{"formula": "CrPd₂", "sg": "Pnma", "xc": "r2SCAN", "magnetization M [Bohr magnetons per atom]": 0.00}
{"formula": "sodium ferrite", "sg": "P2/c", "xc": "PBEsol", "average of the 4 shortest interatomic distances from the Fe site [Å]": 2.000}